compound  symmetry  theory  remark  result
Zr2Nb3  I4/mmm  PBE  -  total magnetic moment 0.00 μB per formula unit
LuSnO  P4/nmm  r2SCAN  -  magnetic moment per formula unit 0.00 μB
Au3InPb  P-3m1  r²SCAN+rVV10  -  magnetic moment per formula unit 0.00 μB
BaBi2O6  P-31m  PBE  -  total magnetic moment per formula unit 0.00 μB
ZrV3O9  Cc  r²SCAN+U  -  total magnetic moment per formula unit 0.00 μB
Rb2CuBrCl2I  Amm2  M08-SO  not the ground state  net magnetic moment 1.00 μB per formula unit
Zr5Sb3  P63/mcm  PBE  -  total spin moment 0.00 μB per formula unit
GaSiO3  C2/c  r2SCAN  -  total magnetic moment 0.00 μB/formula unit
NaSrZnSiC6  P3m1  r2SCAN  -  total spin moment 0.00 μB/formula unit
Tl2Zr(BO3)2  P-3  r²SCAN+rVV10  -  total magnetic moment 0.00 μB per formula unit
MgAl2  I41/amd  r2SCAN  -  net moment 0.00 μB/formula unit
ThRuI  P-3m1  r2SCAN  the magnetic order is undecided  net magnetic moment 0.13 μB per formula unit
TiFePd2  P4/mmm  r2SCAN  -  net moment 1.82 μB/formula unit
NiRhBe2  Fm-3m  r2SCAN  -  magnetic moment 0.00 μB/formula unit
CuCdZnO3  P-3m1  PBEsol  another spin order may be lower  total magnetic moment 1.01 μB per formula unit
Ag2BeGeSe4  I-4  HSE06  -  magnetic moment per formula unit 0.00 μB
YIn7Al24P32  P-43m  r²SCANh  -  magnetic moment 0.00 μB/formula unit
CoC2N2S2  C2/m  rVV10  other calculations of this phase find no net moment  total spin moment 1.00 μB per formula unit
Fe5Co  P-1  TM  -  net magnetic moment 14.31 μB per formula unit
C6H23N3NiO7Te  P-1  rVV10  another spin order may be lower  total spin moment per formula unit 2.00 μB
Sr2SnS4  Ama2  HSE06  -  net moment 0.00 μB/formula unit
MnNiB2P2  Pm  PBEsol  another spin order may be lower  net moment 1.87 μB/formula unit
CsSiBS4  I-4  r2SCAN  -  magnetic moment 0.00 μB per formula unit
MnFeZn4  Immm  optPBE-vdW  another spin order may be lower  total magnetic moment 5.11 μB per formula unit